Simulation summary

- ordered Hf0.25Zr0.75O2 (I-42m), missing Hf atom: r²SCAN with HSE06 band edges unpaired electrons (charge +4) 0.00, unpaired electrons (charge +2) 0.00, unpaired electrons (charge +1) 1, unpaired electrons (charge -1) 1, unpaired electrons (charge -2) 0.00
- Mg2AsN3 (Cmc21), Mg-site Li: r²SCAN with HSE06 band edges (remark: further charges may be stable) unpaired electrons (charge 0) 1, unpaired electrons (charge -1) 0.00
- barium lanthanum bismuth oxide (Ba2LaBiO6) (C2/m), Ba-site K: r²SCAN with HSE06 band edges (remark: further charges may be stable) unpaired electrons (charge +2) 1, unpaired electrons (charge -1) 0.00
- cesium niobium bromide (CsNb4Br11) (Pmma), Br-site Te, on the 4j site with fractional coordinates 0.09, 0.5, 0.22: r²SCAN+rVV10 with HSE06 band edges unpaired electrons (charge +1) 0.00, unpaired electrons (charge 0) 1
- ordered Cd0.875Zn0.125Te (F-43m), native Te interstitial: r²SCAN+rVV10 with HSE06 band edges unpaired electrons (charge +1) 1, unpaired electrons (charge 0) 0.00
- ZrS3 (zirconium trisulfide) (P21/m), S-site P, atomic position 2e: 0.03, 0.25, 0.83: r²SCAN+rVV10 with HSE06 band edges unpaired electrons (charge +3) 0.00, unpaired electrons (charge +2) 1, unpaired electrons (charge +1) 0.00, unpaired electrons (charge 0) 1, unpaired electrons (charge -1) 0.00
- Dy2ZnS4 (Pnma), S on Zn's site: r²SCAN with HSE06 band edges unpaired electrons (charge +2) 0.00, unpaired electrons (charge +1) 1, unpaired electrons (charge 0) 0.00, unpaired electrons (charge -1) 1, unpaired electrons (charge -2) 0.00
- hexagonal InGaO3, In-site Mg: r²SCAN with HSE06 band edges unpaired electrons (charge +2) 1, unpaired electrons (charge +1) 0.00, unpaired electrons (charge 0) 1, unpaired electrons (charge -1) 0.00